Computed values

Within hybrid DFT (HSE06), Na(CH$_{4}$ON$_{2}$)Cl·H$_{2}$O (space group #5) is found to have a theoretical bandgap of 6.57 eV.

Within DFT (r2SCAN), ZrMnAu4 (space group P4/mmm) is found to have a Zr spin moment magnitude (with SOC) of 0.19 Bohr magnetons, a Mn spin moment magnitude (with SOC) of 4.24 Bohr magnetons and a total spin magnetic moment with spin-orbit coupling of 3.97 μB per formula unit.

B$_{7}$NAs$_{6}$ (space group #119) was studied in DFT (PBEsol) (remark: doubtful: the gap is so narrow that the bands may be inverted), where its effective mass of electrons equals 0.29 mₑ.

KBe2B3O7 (space group C2/c) (at 300 K) was studied in DFT (r2SCAN), where its median group speed of heat-conducting phonon modes equals 3.1 km/s.

Cs₂Ba₂USe₆ (space group C2/m) was studied in r²SCAN+rVV10, where its theoretical E$_{g}$^dir equals 0.94 eV and its theoretical band gap with SOC equals 0.78 eV.

Within DFT (r2SCAN), Y$_{3}$Ni$_{6}$Zn$_{5}$ (space group #71) is found to have a d$_{NN}$(Ni–Zn) of 2.38 Å, a nearest-neighbour Ni–Ni distance of 2.45 Å and a d$_{NN}$(Y–Ni) of 2.74 Å.

LuSbTe3 (space group R-3m) (temperature: 300) was studied in Boltzmann equation in r²SCAN+rVV10, where its Tr(κ$_{L}$)/3 at 300 K from DFT (r2SCAN) and the Boltzmann transport equation equals 1.89 W/m·K, its average relative linewidth ⟨Γ/ω⟩ at 300 K from the r2SCAN phonon Boltzmann equation equals 2.30 % and its fraction of the phonon thermal conductivity carried by interband tunneling at 300 K (r2SCAN BTE) equals 7.64 %.

terbium oxytelluride (Tb$_{2}$O$_{2}$Te) (space group #139) was studied in r²SCAN with spin–orbit coupling, where its undoped electrical conductivity over relaxation time at 900 K equals 0.0027 ×10¹⁸ per Ω m s.

Within r²SCAN+U, Mn$_{2}$TiSnO$_{6}$ (space group #146) is found to have a bulk/shear modulus ratio of 2.19, a speed of sound (longitudinal) of 7.37 km/s, a v$_{t}$ of 3.93 km/s, an average acoustic velocity of 4.39 km/s, a T$_{D}$ of 583 K and a κ$_{min}$ of 1.7 W/m·K.

ditungsten boride (W$_{2}$B) (space group #140) was studied in DFT (r2SCAN), where its bulk modulus K equals 349 GPa.

Within r²SCAN+rVV10, C$_{4}$H$_{8}$Cl$_{2}$GeO$_{2}$ (space group #15) is found to have an electron mass 3° off the a-axis of 0.58 mₑ, an effective mass of electrons at an angle of 3° to the normal of the ab plane of 3.4 mₑ and an electron effective mass along b of 4.5 mₑ.

LaGa2P3 (space group Pc) was studied in r²SCAN+rVV10, where its ΔH$_{f}$ equals -0.89 eV per atom.

Sr4Pd4O11 (space group P1) was studied in DFT (r2SCAN), where its ΔH$_{f}$ equals -1.60 eV per atom.

lutetium nickel borocarbide (LuNi$_{2}$B$_{2}$C) (space group #139) was studied in DFT (r2SCAN), where its Ni NQCC (absolute value) equals 9.07 MHz, its highest zero-field quadrupole resonance frequency of the Ni nuclei equals 4.53 MHz, its principal EFG component V$_{zz}$ at the B site equals -1.37 ×10²¹ V/m², its EFG asymmetry parameter η at the B site equals 0.00, its B NQCC (absolute value) equals 1.34 MHz and its highest zero-field quadrupole resonance frequency of the B nuclei equals 0.670 MHz.

B migration by the interstitial mechanism in ZnTe (zinc-blende, charge +1) was studied in hybrid DFT (HSE06) (remark: In earlier runs, with structures that HSE06 relaxed itself, its barrier was 0.99 eV, so r2SCAN's may not suit this or the later methods; this method missed its lab check), where its migration energy for three-dimensional diffusion equals 0.88 eV.

Within DFT (r2SCAN), Na$_{3}$PoF (space group #221) is found to have a mean atomic volume of 21.4 Å^3/atom.